When Ga2ZnPtSc4 [R-3m] is calculated with r²SCAN, the energy above the convex hull is 28 meV per atom, the crystal binding energy relative to isolated atoms is 4.39 eV per atom, the density of states at the Fermi level is 0.42 per eV per atom, the γ_band is 8.00 mJ/(mol K²), the density ρ is 6.54 g cm⁻³ and the spin-orbit-corrected formation energy per atom is -0.766 eV per atom.